Simulation summary

When the neutral O vacancy in TiRuO₃ (space group R3̄, No. 148) (40-atom cell, from the pure elements) is calculated with GGA-PBEsol, the defect formation enthalpy ΔHf is 3.76 eV.
We ran HSE on CsRb₂MnO₄ (space group I4̄2m, No. 121) and found that its largest absolute integrated magnetization in any Mn atomic sphere is 1.59 μB.
We ran r2SCAN+rVV10 with HSE06 band edges on Dy on Ca's site in SrCaTeSe (space group R3m) (in the growth that favours it most) and found that its formation energy (charge +1, Fermi level at VBM) is -1.85 eV and its formation energy (charge 0, Fermi level at VBM) is 0.52 eV.
When TiV₈W₃ (space group P3m1, No. 156) is calculated with r²SCAN, the V/N is 14.2 Å³/atom.
When C₁₃H₈AgF₃N₂O₃S₂ (space group P1̄, No. 2) is calculated with r2SCAN+rVV10, the formation energy from the elements is -0.36 eV atom⁻¹.
When a F4̄3m cadmium telluride (111)B/P3̄m1 titanium disulfide (0001) junction is calculated with r2SCAN+rVV10, the work of separation per unit area is 0.35 J/m², the shortest nearest-neighbor distance across the interface is 2.61 angstrom and the interface dipole Δ is -0.67 eV.
We ran HSE on Lu2Al2GaN5 (space group R-3m) (-3.6% uniaxial strain along [1-100], other dimensions held) and found that its calculated smallest valence-to-conduction band gap at the same k-point is 2.787 eV.
We ran r2SCAN+U on Cr₂MoSiO₆ (space group P1, No. 1) and found that its V/N is 10.0 Å³/atom.
When Mg on Cu's site in Cu2GaAlSe2S2 (space group C2) (site 2a at 0 0 0) is calculated with HSE (remark: further charges may be stable), the E(+/−) - E_VBM is 2.14 eV and the E_CBM - E(+/−) is 0.04 eV.
We ran r²SCAN on Zr₅Si₂Sb (space group I4/mcm, No. 140) and found that its calculated E_gap is 0.00 eV.
When CoIr3Ga4 (space group I4/mmm) is calculated with r²SCAN, the bulk modulus B0 is 222 GPa.
We ran r2SCAN+U on Na₃V₃O₈ (space group C2/m, No. 12) and found that its energy separation to the next valence band of the same spin is 0.01 eV.
When NdCoGa (space group Pnma, No. 62) is calculated with r²SCAN, the Nd 5d PDOS at EF (states/eV/Nd atom) is 0.55, the Co 3d PDOS at EF (states/eV/Co atom) is 0.50, the Ga 4s PDOS at EF (states/eV/Ga atom) is 0.016 and the Ga 4p PDOS at EF (states/eV/Ga atom) is 0.40.
When BaPdCu₂Ga₄ (space group R3̄m, No. 166) is calculated with r²SCAN, the ratio of absorption cross-section to particle volume for a small sphere suspended in water at wavelengths of 400 to 700 nm is 21 μm²/μm³ and the ratio of absorption cross-section to particle volume for a small sphere suspended in water at wavelengths of 700 to 1350 nm is 4.8 μm²/μm³.
When the (010) C54 RuAl₂ surface (terminated by Al over Ru, from the bulk band edges) is calculated with r²SCAN, the CBM depth below vacuum is 4.22 eV.
When TiTaVRh (space group P4mm, No. 99) is calculated with r²SCAN, the interband ε2 at 0.5 eV is 81, the interband ε2 at 0.75 eV is 85, the interband ε2 at 1 eV is 65, the interband ε2 at 1.25 eV is 41, the interband ε2 at 1.5 eV is 32 and the interband ε2 at 2 eV is 24.
We ran r²SCAN on K₂GeBr₄ (space group I4/mmm, No. 139) and found that its direction-averaged hole mass mh (harmonic mean) is 0.156 m_e, its VRH shear modulus G is 8.33 GPa, its VRH-averaged elastic modulus E is 21.78 GPa, its elastic tensor component C11 is 43.89 GPa and its elastic tensor component C12 is 4.79 GPa.
We ran HSE on NaAgTl₂S₂Se₂ (space group C2, No. 5) (remark: doubtful: the cell and its end members may not have kept one structure) and found that its mixing enthalpy with respect to I212121 AgTlSSe and I212121 NaTlSSe is 3.149 meV atom⁻¹.
When NpAl3 (space group Pm-3m) (+3% uniaxial strain along [110]) is calculated with SCAN+rVV10 (remark: not the ground state), the net spin moment is 1.05 μB per atom.
When BaCu₂(PO₄)₂·H₂O (space group P2₁2₁2₁, No. 19) is calculated with r2SCAN+U, the dNN(H–O) is 0.98 angstrom, the dNN(P–O) is 1.51 angstrom, the dNN(Cu–O) is 1.91 angstrom and the dNN(Ba–O) is 2.72 angstrom.
We ran r²SCAN on ordered Ta₀.₅Nb₀.₅Rh (space group P4/mmm, No. 123) and found that its EFG tensor eigenvalue Vzz for Ta is -2.46 ×10²¹ V/m², its Ta quadrupolar asymmetry parameter ηQ is 0.00, its Ta NQCC (absolute value) is 188 MHz, its frequency of the uppermost Ta NQR line is 40.4 MHz, its EFG tensor eigenvalue Vzz for Nb is -0.44 ×10²¹ V/m² and its Nb quadrupolar asymmetry parameter ηQ is 0.00.
We ran r2SCAN+rVV10 on ScPSe₂S₂ (space group P1̄, No. 2) and found that its Sc root mean square displacement (1D RMSD) at 0 K is 0.050 angstrom, its P root mean square displacement (1D RMSD) at 0 K is 0.048 angstrom, its Se root mean square displacement (1D RMSD) at 0 K is 0.047 angstrom and its S root mean square displacement (1D RMSD) at 0 K is 0.055 angstrom.
When GaAl3N2Bi2 (space group Cmm2) (on the lattice of GaAl3N2Sb2) is calculated with MN15-L, the near-Fermi-level density of states (DOS, window half-width ≈ 0.2 eV) is 0.218 states/eV per atom.
We ran MACE-MPA-0 (machine-learned potential) on Mn2Fe2PdNi (space group P2/m) and found that its lowest optical phonon frequency at Γ (imaginary shown as negative) is 81.26 cm-1.